Calculated properties

NaLiZn<sub>2</sub>F<sub>6</sub> in #15 / DFT-HSE06 / calculated least direct gap 6.91 eV / calculated band gap with spin-orbit coupling 6.68 eV